## monoclinic Ti4Si2SnPb (space group No. 10)
GGA-PBEsol results
ΔHf: -0.32 eV per atom